Computed values

| formula | space group | method | remark | result |
|---|---|---|---|---|
| Ce2TiTaN5 | Cmc21 | r2SCAN | - | cell volume 464.0 Å³; number of atoms in the cell 36 |
| Ca2IrRhAg | Cm | MACE-MPA-0 (machine-learned potential) | - | conventional cell volume 218.1 Å³; number of formula units Z 2 |
| ilmenite TiCoO₃ | - | PBEsol | - | volume of the unit cell (hexagonal axes) 298.8 Å³; number of atoms in the cell 30 |
| Al₄NiCo₅WTi | Pmmm, orthorhombic | MACE-MPA-0 (machine-learned potential) | - | volume of the unit cell (12 atoms) 147.0 Å³ |
| ZnHf2N3 | R3m | r2SCAN | - | volume of the unit cell (hexagonal axes) 214.6 Å³; number of formula units Z 3; volume per atom 11.92 Å³ |
| tin telluride SnTe | P4₂/mmc, tetragonal | PBEsol | - | unit cell volume (4 atoms) 141.8 Å³; volume per atom 35.44 Å³ |
| chalcopyrite CuInSe2 | I-42d | PET-OMAD-S (machine-learned potential) | - | cell volume V (Z = 4) 385.5 Å³ |
| titanium gallium carbide Ti₂GaC | R3m, rhombohedral | HSE06 | - | unit cell volume (hexagonal axes, Z = 3) 162.3 Å³ |
| rubidium yttrium plutonium sulfide Rb₃YPu₂S₆ | C2/m, monoclinic | r²SCAN+rVV10 | - | volume of the conventional unit cell (Z = 2) 670.3 Å³ |
| Ti-Mo-Cu compound Ti₅Mo₆Cu | Immm, orthorhombic | MACE-MPA-0 (machine-learned potential) | - | unit-cell volume (24 atoms) 371.1 Å³ |
| TmAgHfS4 | Imma | r2SCAN | - | unit cell volume 644.0 Å³; number of formula units Z 4 |
| 3R-CaSi₂ | R3̄m, rhombohedral | r2SCAN | - | volume of the unit cell (hexagonal axes) 202.0 Å³; number of atoms in the cell 9; volume per atom 22.45 Å³ |
| magnesium zirconium nitride MgZrN₂ | R3̄m, rhombohedral | PBEsol | - | volume of the conventional unit cell (hexagonal axes, Z = 3) 135.7 Å³ |
| CO₂ | P6₂22, hexagonal | PBEsol | - | cell volume 72.86 Å³; number of atoms in the cell 9 |
| Ti3Al7 | C2/m | r2SCAN | - | unit-cell volume (20 atoms) 313.4 Å³ |
| SnReTe4 | P2/m | PET-OMAD-S (machine-learned potential) | doubtful: it relaxed to a cell whose proportions differ from the given one's by over 8% | unit cell volume (Z = 1) 165.7 Å³ |